First-principles data

1. Pt1 S1 Se3 V1 (P3m1): PBE+D3(BJ) unit cell volume (6 atoms) 115.5 Å³, volume per atom 19.25 Å³